First-principles data

Formula	Symmetry	System	Theory	Remark	Result
Sc<sub>35</sub>GeN<sub>32</sub>	P4/mmm, No. 123	-	DFT (r2SCAN)	-	shear modulus 146 GPa; elastic modulus (E) 348 GPa
nickel dioxide (NiO<sub>2</sub>)	R-3m, No. 166	-	r²SCAN+U + spin-orbit coupling	The undoped crystal's own electrons and holes change the coefficient by 10 μV/K or more up to 10¹⁸ per cm³ at 900 K, and the second set's often at heavier doping and lower temperature too. Those values hang on the gap, and on giving electrons and holes the same relaxation time. HSE06 gives these bands a gap of 2.56 eV	Seebeck coefficient S of the undoped material at 900 K -477 uV/K
SrV<sub>4</sub>O<sub>9</sub> (strontium vanadium oxide)	P4/n, No. 85	-	PBEsol+DMFT at 600 K	-	share of the density of states projected onto magnetic ions at the poorer gap edge in dynamical mean-field theory (0 if there is no gap or a wide band sets it) 82 %
a-Si<sub>76</sub>H<sub>24</sub> (mass density 2.129 g cm⁻³)	-	-	r²SCAN+rVV10	a learned potential made the glass; this method failed its lab check; its conductivities tend to be low	harmonic (Allen-Feldman) thermal conductivity at 600 K 0.633 W/(m·K)
Ag<sub>2</sub>SeO<sub>4</sub>(001) (Fddd) covered by YPt<sub>2</sub>(111) (Fd-3m)	-	-	r²SCAN+rVV10	this method failed a lab check: work of separation	ideal work of separation 4.54 J/m²
Hg4Po3Te	Pm	-	r²SCAN+rVV10	-	V/N 33.4 Å^3/atom
Pm-3m SrTl(100) on Fm-3m NaF(100)	-	-	r²SCAN+rVV10	this method failed a lab check: work of separation	ideal work of separation 0.259 J/m²
Sr<sub>2</sub>AlGeP	P2<sub>1</sub>/m, No. 11	point defect Si<sub>Al</sub>, at the defect's most favorable μ limit	r²SCAN+rVV10 with HSE06 band edges	-	defect formation energy of the +1 charge state for E<sub>F</sub> at the valence band edge 0.18 eV; defect formation energy of the 0 charge state for E<sub>F</sub> at the valence band edge 0.67 eV
Fr<sub>2</sub>CaH<sub>4</sub> (francium calcium hydride)	I4/mmm, No. 139	-	DFT (r2SCAN)	-	V/N 24.2 Å^3/atom
Ba<sub>2</sub>ScBiO<sub>6</sub> (barium scandium bismuth oxide)	R-3, No. 148	under biaxial strain of -1% in the (0001) plane	DFT (PBEsol)	without LO-TO splitting	highest optical phonon frequency at Γ 716 cm-1
R-3c IrF3(10-11) on Pmc21 AlGaN2(010) [wurtzite (10-10)]	-	-	r²SCAN+rVV10	-	minimum atom–atom distance between film and substrate 1.88 Å
La-Ir-Ga compound La<sub>4</sub>Ir<sub>3</sub>Ga	Pmm2, No. 25	-	DFT (r2SCAN)	-	mean atoms-in-molecules (AIM) basin volume for La 22.7 Å^3; mean atoms-in-molecules (AIM) basin volume for Ir 28.6 Å^3; mean atoms-in-molecules (AIM) basin volume for Ga 23.1 Å^3